triclinic ordered MoSe$_{0.5}$Te$_{1.5}$ in P1, No. 1, P$_{\mathrm{Se}}$ (site 1 of 2), 1/4 substitution | rVV10 | substitution energy 0.9 eV
hexagonal Ca$_{2}$Mg$_{3}$Ag in P6$_{3}$/mmc, No. 194, Hg$_{\mathrm{Ag}}$, 1/6 substitution | r2SCAN meta-GGA | substitution energy -0.6 eV
hexagonal ordered Sn$_{0.25}$Ge$_{0.75}$ in P$\bar{6}$m2, No. 187, P$_{\mathrm{Ge}}$ (site 4 of 6), 1/36 substitution | vdW-DF3-opt1 (remark: doubtful: it includes the strain energy of another functional's geometry) | substitution energy 0.1 eV
trigonal Bi$_{3}$Sb$_{3}$Se$_{2}$Te$_{7}$ in P3m1, No. 156, Br$_{\mathrm{Te}}$ (site 7 of 7), 1/21 substitution | rVV10 | substitution energy -0.9 eV
rhombohedral TaIrCoAl in R3m, No. 160, Zn$_{\mathrm{Al}}$, 1/8 substitution | MACE-MPA-0 (machine-learned potential) | substitution energy 0.6 eV
1T-VSe$_{2}$ in P$\bar{3}$m1, No. 164, Te$_{\mathrm{Se}}$, 1/18 substitution | rVV10 | substitution energy 0.6 eV
ilmenite-type ZnGeO$_{3}$ in R$\bar{3}$, No. 148, Pb$_{\mathrm{Zn}}$, 1/8 substitution | r2SCAN meta-GGA | substitution energy 2.9 eV
rhombohedral GeAs$_{2}$Te$_{4}$ in R$\bar{3}$m, No. 166, W$_{\mathrm{Ge}}$, 1/4 substitution | HSE06 hybrid DFT (remark: doubtful: it includes the strain energy of another functional's geometry) | substitution energy 1.7 eV
CoWP2 in P63/mmc, Cu substituting for Co, 1 in 8 | GGA-PBEsol | substitution energy 1.5 eV
monoclinic NbTi$_{2}$SnS$_{8}$ in C2, No. 5, Zr$_{\mathrm{Ti}}$ (site 1 of 2), 1/8 substitution | DFT-LDA (remark: doubtful: it includes the strain energy of another functional's geometry) | substitution energy -0.6 eV
trigonal In$_{6}$PAs$_{4}$Sb in P3m1, No. 156, Pb$_{\mathrm{In}}$ (site 4 of 6), 1/18 substitution | r2SCAN+rVV10 (remark: doubtful) | substitution energy 1.3 eV
wurtzite ZnO, Mo$_{\mathrm{Zn}}$, 1/18 substitution | HSE06 hybrid DFT (remark: doubtful: it includes the strain energy of another functional's geometry) | substitution energy 3.5 eV